DFT results

[full matrix elements in PBEsol, on HSE06's bands] ZnAg2TeI2 [P3m1], carriers: electrons: mobility of electrons from a full-matrix-element calculation = 510 cm²/(V s)
[full matrix elements in PBEsol, on HSE06's bands] KInO2 [P63/mmc], carriers: electrons: mobility of electrons from a full-matrix-element calculation = 160 cm²/(V s)